compound, space group, system, theory, remark, result, measured
C3NO2Zr6, "C2/m, no. 12", -, r2SCAN, -, resistivity times mean free path along worst axis 23.2 ×10⁻¹⁶ Ω m², -
ordered Mg0.5Cd0.5SnAs2, "I-4, no. 82", "substitutional Al on the Sn site (Al_Sn), site 2b at 0 0 0.5", r2SCAN+rVV10 with HSE06 band edges, -, transition level above valence band (0/-1) 0.02 eV; transition level below conduction band (0/-1) 0.82 eV, -
CuNiRu2, "R-3m, no. 166", -, PBEsol, -, lowest optical phonon at the zone centre (negative if imaginary) 90.31 cm⁻¹, -
BiLa6O12, "R-3, no. 148", -, r2SCAN, without LO-TO splitting, highest zone-center phonon frequency 563 cm-1, -
PaCm2O6, Immm, -, HSE06, -, computed band gap 0.00 eV, -
Mg3(BO3)2, Pnnm, "Sm on Mg's site, site 4f at 0 0.5 0.19", r2SCAN with HSE06 band edges, further charges may be stable, zero phonon line (hole capture at charge -1) 5.16 eV; relaxation energy (hole capture at charge -1) 2.02 eV; mean phonon energy (hole capture at charge -1) 104 meV; lower bound on the Huang Rhys factor (hole capture at charge -1) 19.5; classical barrier to nonradiative capture (hole capture at charge -1) 1.22 eV; emission peak if radiative (hole capture at charge -1) 3.14 eV, -
AgCaGa, "Imm2, no. 44", -, r2SCAN, -, "electrons per atom (filled shells, Ag 4d) 9.8; band centre from the Fermi level (filled shells, Ag 4d) -5.10 eV; electrons per atom (filled shells, Ga 4s) 1.4; band centre from the Fermi level (filled shells, Ga 4s) -6.13 eV; electrons per atom (filled shells, Ga 4p) 3.0; band centre from the Fermi level (filled shells, Ga 4p) -1.97 eV", -
ordered BaPd3In0.5Al0.5, "C2/m, no. 12", -, r2SCAN, -, absorption of a small sphere in water (400 to 700 nm) 18 μm²/μm³; absorption of a small sphere in water (700 to 1350 nm) 6.8 μm²/μm³, -
FeB-type YNi, Pnma, -, "r2SCAN+DMFT at 600 K with a fixed double counting, paramagnetic", -, "paramagnet's gap by DMFT 0.0 eV; mass enhancement by DMFT 1.07; electronic heat capacity coefficient γ by DMFT, per formula unit 3.9 mJ/(mol K²); largest instantaneous local moment along one axis by DMFT 0.97 μB; paramagnet's largest lasting local moment along one axis by DMFT 0.03 μB", -
glassy Si0.5B0.45Ti0.05O1.775, -, -, r2SCAN+rVV10, a learned potential made the glass; the cells have voids, electronic dielectric constant 2.22; static dielectric constant 3.88, -
CaSc2Se4, "P2/m, no. 10", -, r2SCAN+rVV10, -, elastic constant (C46) 8.5 GPa, -
B4Hg2Ti3, "P-3m1, no. 164", -, r2SCAN, -, bulk modulus 156 GPa, -
HfNSnZr, "P-6m2, no. 187", -, r2SCAN, -, states at Fermi level with spin-orbit coupling 0.40 per eV per atom, -
copper molybdate, "C2/m, no. 12", -, r2SCAN+U, -, formation energy -1.53 eV/atom, CuMoO4 (P-1): formation enthalpy = -225 kcal/mol (298 K)
L12 Cu3Au, Pm-3m, at 300 K, r2SCAN, -, median free path (heat carriers) 14 nm; median speed (heat carriers) 2.2 km/s; median lifetime (heat carriers) 5.7 ps, -
Br2Cu2O5Te2, "P-4, no. 81", -, r2SCAN, without LO-TO splitting, highest zone-center phonon frequency 751 cm-1, -